Computed values

* La2Pt3InGa4 [P-4m2]: r²SCAN ΔH_f -0.97 eV atom⁻¹